Computed values

At the PET-OMAD-S (machine-learned potential) level, ScO2 [C2/m, no. 12] shows a cell volume of 124.9 Å³ and a number of formula units Z of 4.
At the DFT (r2SCAN) level, Ti3PbO7 [C2/c, no. 15] shows a cell volume of 1052 Å³, a number of formula units Z of 8 and a volume per atom of 11.96 Å³.
According to rSCAN, Cd2SSe [P4/mmm, no. 123] has a cell volume (4 atoms) of 86.91 Å³ and a volume per atom of 21.73 Å³.
According to rev-vdW-DF2, TeS2 [Pbca, no. 61] has a cell volume (12 atoms) of 338.0 Å³.
According to SG4, Ga4V2Sc [I4/mmm, no. 139] has a cell volume (14 atoms) of 211.5 Å³.
At the PBE+D3(BJ) level, AlB3N4 [Imm2, no. 44] shows a cell volume (Z = 2) of 157.7 Å³.
At the r2SCAN+rVV10 level, SnBrCl [Cm, no. 8] shows a cell volume of 188.5 Å³, a number of atoms in the cell of 6 and a volume per atom of 31.42 Å³.
According to DFT (r2SCAN), ZrRbCsF6 [F-43m, no. 216] has a cell volume (Z = 4) of 742.3 Å³ and a volume per atom of 20.62 Å³.
According to DFT (r2SCAN), TaRhPb2O6 [Fm-3m, no. 225] has a cell volume of 511.2 Å³, a number of atoms in the cell of 40 and a volume per atom of 12.78 Å³.
According to r2SCANh, Mn3Mg2STe4 [R3m] (remark: not the ground state) has a cell volume (hexagonal axes, 30 atoms) of 920.7 Å³.
At the rVV10 level, FeI4 [I-42m] shows a cell volume (10 atoms) of 375.0 Å³.
According to hybrid DFT (HSE06), Na3LiPd2C8 [Pm] has a cell volume (14 atoms) of 210.7 Å³.
At the DFT-PBEsol level, AlPd8 [I4/mmm, no. 139] shows a cell volume (Z = 2) of 258.8 Å³ and a volume per atom of 14.38 Å³.
According to HISS, Ru7V [Fm-3m, no. 225] has a cell volume of 418.0 Å³ and a number of formula units Z of 4.
According to PET-MAD-S 1.6 (machine-learned potential), CaF2-type CoSi2 has a cell volume of 149.7 Å³ and a number of atoms in the cell of 12.
At the DFT (r2SCAN) level, La2PdAgO6 [R-3] shows a cell volume (hexagonal axes) of 398.9 Å³ and a number of formula units Z of 3.